Simulation summary

At the r2SCAN level, the (101) surface of Sr2ZrO4 [Pbam] (ending in O over O and Sr) shows a γ_surf of 0.91 J m⁻².

At the PBEsol level, Ta2NiOs2Rh [#51] shows an incompressibility of 305 GPa.

According to r2SCAN, Mo2RuCo3 [#166] has a density ρ of 10.06 g/cm^3, an average nearest-neighbour interatomic distance of 2.500 Å, a lattice constant a of 4.701 Å, a lattice constant c of 12.15 Å and an average distance from the Mo site to its 16 nearest neighbors of 2.840 Å.

According to r2SCAN+rVV10, C26H32N4NiO4P2S4 [#2] has a μ0M of 0.031 T.

At the PBEsol level, SrLaPd6Au4 [#71] shows an atomic volume of 19.0 Å³/atom.

According to r2SCAN + spin-orbit coupling, mobile electrons in Ta4Co5As5 [#82] (remark: The undoped crystal's own electrons and holes change the coefficient by 10 μV/K or more up to 10¹⁸ per cm³ at 900 K, and the second set's often at heavier doping and lower temperature too. Those values hang on the gap, and on giving electrons and holes the same relaxation time. r2SCAN usually makes a gap too narrow. HSE06 gives these bands a gap of 1.81 eV) has a (PF/τ)_max (300 K) of 23 ×10¹⁰ W/(m K² s), a (PF/τ)_max (600 K) of 50 ×10¹⁰ W/(m K² s) and a (PF/τ)_max (900 K) of 67 ×10¹⁰ W/(m K² s).

At the r2SCAN+rVV10 level, Sr3In4Bi4 [#71] shows a theoretical band gap in the presence of spin-orbit coupling of 0.00 eV.

According to r2SCAN+rVV10, the (001) surface of BiTiO3Br [C2/m] has a surface ionization potential (IP) of 7.07 eV.

At the PBEsol level, Gd4BiSbO4 [#123] shows an atomic volume of 19.9 Å³/atom.

According to r2SCAN, Ca2PdAg [#225] has a plasma energy of 5.58 eV, a r.m.s. Fermi speed of 7.62 ×10⁵ m/s and a figure of merit ρ0λ of 13.7 ×10⁻¹⁶ Ω m².

According to r2SCAN, Ca2RuZn2 [#71] has an elastic tensor component C44 of 19.1 GPa, an elastic tensor component C55 of 1.1 GPa and an elastic tensor component C66 of 53.2 GPa.

According to r2SCAN, VMoCo6 [P-6m2] has a formation energy of 0.05 eV atom⁻¹.